r²SCAN predicts that VNiPt [Imm2, No. 44] has a unit cell volume (Z = 2) of 76.92 Å³.